Simulation summary

compound; symmetry; method; result
Rb2GeO3; P21/c, #14; r2SCAN; "minimum Ge–O interatomic distance 1.72 Å; minimum Rb–O interatomic distance 2.72 Å"
C24H10N2Na2O18Zn4; C2/m; r2SCAN+rVV10; minimum Na–O interatomic distance 2.30 Å
UNa2O4; Pccn, #56; r2SCAN; "minimum U–O interatomic distance 1.92 Å; minimum Na–O interatomic distance 2.30 Å"
Zn2SrN2; C2/m, #12; r2SCAN; "minimum Zn–N interatomic distance 2.01 Å; minimum Sr–N interatomic distance 2.62 Å"
In3NbCs7As5; P-1, #2; r2SCAN+rVV10; "minimum Nb–As interatomic distance 2.40 Å; minimum In–As interatomic distance 2.79 Å; minimum Cs–As interatomic distance 3.52 Å"
Sn2Zn4Ba3; C2/m, #12; r2SCAN; "shortest Zn–Zn bond length 2.63 Å; minimum Zn–Sn interatomic distance 2.72 Å; minimum Ba–Zn interatomic distance 3.59 Å"
HfCuP2; P4/nmm; r2SCAN; "minimum Cu–P interatomic distance 2.42 Å; shortest P–P bond length 2.53 Å; minimum Hf–P interatomic distance 2.68 Å"
In2AuRh; P4/mmm, #123; r2SCAN; "minimum Rh–In interatomic distance 2.78 Å; minimum Au–In interatomic distance 2.96 Å"
YRhZn2; Cmcm; r2SCAN; "minimum Rh–Zn interatomic distance 2.59 Å; minimum Y–Rh interatomic distance 2.75 Å"
GaAu3Th2; Pmm2, #25; r2SCAN; "minimum Au–Ga interatomic distance 2.63 Å; shortest Au–Au bond length 2.78 Å; minimum Th–Au interatomic distance 3.17 Å"
Al2GaAg2; P-3m1, #164; r2SCAN; "shortest Al–Al bond length 2.75 Å; minimum Ag–Al interatomic distance 2.77 Å; minimum Ag–Ga interatomic distance 2.86 Å"
La2Zn3Ge6; Cmcm; r2SCAN; "shortest Ge–Ge bond length 2.47 Å; minimum Zn–Ge interatomic distance 2.57 Å; minimum La–Ge interatomic distance 3.18 Å"
AgRhY2C; P4/mmm, #123; r2SCAN; "minimum Rh–C interatomic distance 1.93 Å; minimum Y–C interatomic distance 2.50 Å; minimum Y–Ag interatomic distance 3.16 Å"
Sn2FeBa3O9; P-3m1, #164; r2SCAN+U; "minimum Fe–O interatomic distance 1.99 Å; minimum Sn–O interatomic distance 2.05 Å; minimum Ba–O interatomic distance 2.85 Å"
SnZnAu2; P21/m, #11; r2SCAN; "minimum Au–Zn interatomic distance 2.64 Å; minimum Au–Sn interatomic distance 2.77 Å"
InNi4Sr2As3; P-4m2, #115; r2SCAN; "minimum Ni–As interatomic distance 2.39 Å; minimum Ni–In interatomic distance 2.53 Å; minimum Sr–Ni interatomic distance 3.18 Å"
Nb2LiSe4; P-3m1, #164; r2SCAN+rVV10; "minimum Nb–Se interatomic distance 2.59 Å; minimum Li–Se interatomic distance 2.65 Å"
CuB2O4; I-42d, #122; r2SCAN; "minimum B–O interatomic distance 1.45 Å; minimum Cu–O interatomic distance 1.90 Å"
PdSrO2; Cmme, #67; r2SCAN; "minimum Pd–O interatomic distance 2.02 Å; minimum Sr–O interatomic distance 2.56 Å"
SnPtMnO6; P42nm, #102; r2SCAN+U; "minimum Mn–O interatomic distance 1.90 Å; minimum Pt–O interatomic distance 1.99 Å; minimum Sn–O interatomic distance 2.03 Å"
FeNiPt; Amm2; r2SCAN; "minimum Fe–Ni interatomic distance 2.51 Å; minimum Fe–Pt interatomic distance 2.58 Å; minimum Ni–Pt interatomic distance 2.59 Å"
C15H9F5N2O; P-1; r2SCAN+rVV10; "minimum C–H interatomic distance 1.08 Å; minimum C–N interatomic distance 1.29 Å; minimum C–F interatomic distance 1.33 Å; minimum C–O interatomic distance 1.35 Å; shortest C–C bond length 1.37 Å"
C24H18N10O10; P-1, #2; r2SCAN+rVV10; shortest C–C bond length 1.38 Å
InSb2Se; R3m, #160; r2SCAN+rVV10; "minimum In–Se interatomic distance 2.72 Å; shortest Sb–Sb bond length 2.89 Å"